{"compound": "La(SeO3)2", "space_group": "C2/c", "method": "r2SCAN meta-GGA", "states at the Fermi level [per eV per atom]": 0.16}
{"compound": "ordered Cd0.75Zn0.25Te", "space_group": "P-43m", "system": "(110) surface, top layer CdZnTe2, then Te, from the bulk band edges", "method": "r2SCAN+rVV10", "surface electron affinity [eV]": 4.23}
{"compound": "MgHgO2", "space_group": "R-3m", "method": "SG4", "hole mass (harmonic mean over directions) [m_e]": 1.310, "shear modulus (Hill average) [GPa]": 25.33, "Young's modulus (Hill average) [GPa]": 70.25, "elastic constant C11 [GPa]": 145.1, "elastic constant C12 [GPa]": 48.04}
{"compound": "CuAg4", "space_group": "P4/nmm", "method": "r2SCAN meta-GGA", "states at the Fermi level per eV per atom of its element (Cu 3d)": 0.082, "states at the Fermi level per eV per atom of its element (Ag 4d)": 0.039}